When hole-type charge carriers in GaSiTe3 in P-31m, No. 162 is calculated with r²SCAN + SOC (remark: The undoped crystal's own electrons and holes change the coefficient by 10 μV/K or more up to 10¹⁸ per cm³ at 300 K, up to 10¹⁹ at 600 K and up to 10²⁰ at 900 K, and the second set's often at heavier doping and lower temperature too. Those values, of which some even have their sign reversed, hang on the gap, and on giving electrons and holes the same relaxation time. r2SCAN usually makes a gap too narrow. HSE06 gives these bands a gap of 0.42 eV), the Seebeck coefficient (1e+18 cm⁻³ doping, 300 K) is 241 μV/K, the Seebeck coefficient (1e+19 cm⁻³ doping, 300 K) is 195 μV/K, the Seebeck coefficient (1e+20 cm⁻³ doping, 300 K) is 94 μV/K and the Seebeck coefficient (1e+21 cm⁻³ doping, 300 K) is 71 μV/K.

We ran DFT-r2SCAN on Co2GeP in P21/c, No. 14 and found that its real part of the dielectric function at 633 nm is 4.3 and its imaginary dielectric function ε2(633 nm) is 22.

When the (0001) surface of hcp Zn in P63/mmc (ending in Zn over Zn) is calculated with DFT-r2SCAN, the outward relaxation of surface Zn atoms relative to the slab center is -0.11 Å.

We ran HSE12s+SOC on Ba3SnS4 (barium tin sulfide) in Pmm2, No. 25 (P = 6 GPa) and found that its theoretical minimum direct band gap is 1.608 eV.